We ran Stillinger-Weber (force field) on CdHg2Se3 [P3m1] and found that its conventional cell volume (6 atoms) is 168.0 Å³ and its volume per atom is 27.99 Å³.
We ran DFT (LDA) on ZrC₂ [P6/mmm] and found that its cell volume (3 atoms) is 27.35 Å³ and its volume per atom is 9.116 Å³.
When ScCoBC [Pmc2₁] is calculated with MACE-MPA-0 (machine-learned potential), the conventional cell volume (24 atoms) is 261.8 Å³ and the volume per atom is 10.91 Å³.
When CaWF₆ [R-3] is calculated with DFT-r2SCAN, the unit cell volume (hexagonal axes, 24 atoms) is 406.3 Å³.
We ran DFT-r2SCAN on Sr₂SbI [R-3m] and found that its unit cell volume (hexagonal axes, 12 atoms) is 483.3 Å³.
We ran DFT-r2SCAN on Ba3P2O8 [R-3m] and found that its unit cell volume (hexagonal axes) is 574.6 Å³, its number of atoms in the cell is 39 and its volume per atom is 14.73 Å³.
We ran r2SCAN+rVV10 on Rb₂CuAsSe₄ [Fddd] and found that its unit cell volume is 1880 Å³ and its number of atoms in the cell is 64.
When Ba₃Sn₂ [P4₃2₁2] is calculated with r2SCAN+rVV10, the unit-cell volume is 786.2 Å³ and the number of atoms in the cell is 20.
We ran HISS on Na₂Cu₂CaBi₂ [R-3m] and found that its conventional cell volume (hexagonal axes, 21 atoms) is 526.9 Å³ and its volume per atom is 25.09 Å³.
When Ti2W3 [R-3m] is calculated with DFT (LDA), the volume of the conventional unit cell (hexagonal axes, Z = 3) is 229.4 Å³.
We ran RPBE on A15 Mo₃Al and found that its unit cell volume is 124.3 Å³ and its number of atoms in the cell is 8.
We ran DFT-HSE06 on ordered Hg₀.₂₅Zn₀.₇₅Te [P-43m] and found that its cell volume (8 atoms) is 244.0 Å³.
When Sn₂C₁₃Si [P3m1] is calculated with DFT-r2SCAN, the conventional cell volume is 146.3 Å³, the number of formula units Z is 1 and the volume per atom is 9.145 Å³.
When Cd3TeSe2 [Cmc21] is calculated with DFT-PBE, the cell volume V (24 atoms) is 764.8 Å³.
We ran r2SCAN+D3(BJ) on ICl3 [P-1] and found that its unit-cell volume (Z = 2) is 239.5 Å³.
When Mg₃Pd₂Cu [P4/mmm] is calculated with vdW-DF2, the cell volume V is 101.4 Å³ and the number of formula units Z is 1.
We ran AM05 on SnSiO₄ [Cmmm] and found that its unit-cell volume is 121.7 Å³, its number of formula units Z is 2 and its volume per atom is 10.14 Å³.
We ran r2SCAN+rVV10 on AgCd2AlS4 [Pmn21] and found that its unit cell volume (16 atoms) is 367.8 Å³.
When Sr₃Pd [P6₃22] is calculated with DFT-PBEsol, the volume of the unit cell is 328.2 Å³ and the number of atoms in the cell is 8.
When Ca₃MgHg₄ [Im-3m] is calculated with DFT-r2SCAN, the volume of the conventional unit cell (Z = 2) is 402.6 Å³.
When chalcopyrite LiGaTe₂ [I-42d] is calculated with rSCAN, the unit cell volume (Z = 4) is 481.4 Å³ and the volume per atom is 30.09 Å³.
When ZrTiGeSi3 [C2] is calculated with DFT-r2SCAN, the unit cell volume is 189.4 Å³, the number of atoms in the cell is 12 and the volume per atom is 15.79 Å³.
We ran DFT-PBEsol on KAuI₂ [P6₃/mmc] and found that its unit cell volume (8 atoms) is 434.3 Å³.
When KAgF₃ [Pnma] is calculated with DFT-PBEsol, the conventional cell volume is 315.2 Å³ and the number of atoms in the cell is 20.
When CoAlGe [P4/nmm] is calculated with DFT-r2SCAN, the volume of the conventional unit cell (6 atoms) is 84.40 Å³ and the volume per atom is 14.07 Å³.
When SrMnCl₄ [I4₁/amd] is calculated with r2SCAN+U+rVV10, the cell volume V (Z = 4) is 712.3 Å³ and the volume per atom is 29.68 Å³.
We ran AM05 on YLaAl₄ [F-43m] and found that its conventional cell volume (Z = 4) is 498.2 Å³.
When GaGe₃N₅ [Pm] is calculated with DFT-r2SCAN, the unit cell volume is 651.8 Å³ and the number of formula units Z is 6.
When Si₂BAs [P-42c] is calculated with DFT-r2SCAN, the volume of the unit cell is 519.0 Å³, the number of atoms in the cell is 32 and the volume per atom is 16.22 Å³.
We ran DFT-r2SCAN on LaNiGe₃ [Cmmm] and found that its unit cell volume (Z = 4) is 387.8 Å³.
When Ba₁₂Ru₃O₁₇ [Immm] is calculated with DFT-r2SCAN, the unit cell volume is 1159 Å³, the number of formula units Z is 2 and the volume per atom is 18.11 Å³.
We ran DFT-r2SCAN on Zn₄O₃S [I-42m] and found that its conventional cell volume is 214.6 Å³, its number of atoms in the cell is 16 and its volume per atom is 13.41 Å³.